Simulation summary

crystal  space group  theory  conventional cell volume (20 atoms) [Å³]
ZrNiSi3  Cmmm  r2SCAN+rVV10  297.2